Computed values

compound, symmetry, theory, result
Ba3InSb2O9, "P-3m1, No. 164", DFT (r2SCAN), 5d-projected local density of states at the Fermi level per eV per barium atom 0.001; 5s-projected local density of states at the Fermi level per eV per indium atom 0.034; 5p-projected local density of states at the Fermi level per eV per indium atom 0.020; 5s-projected local density of states at the Fermi level per eV per antimony atom 0.13; 5p-projected local density of states at the Fermi level per eV per antimony atom 0.029; 2p-projected local density of states at the Fermi level per eV per oxygen atom 0.030
Sc4SiC2S, "P-6m2, No. 187", DFT (r2SCAN), 3d-projected local density of states at the Fermi level per eV per scandium atom 0.066; 3p-projected local density of states at the Fermi level per eV per silicon atom 0.35; 2p-projected local density of states at the Fermi level per eV per carbon atom 0.009; 3p-projected local density of states at the Fermi level per eV per sulfur atom 0.003
Sb2TeS2, "R3m, No. 160", hybrid DFT (HSE06), computed electronic band gap 1.1 eV
Sc11Fe4Ga9, "Cmmm, No. 65", DFT (r2SCAN), magnetic moment 0.0 μ_B/atom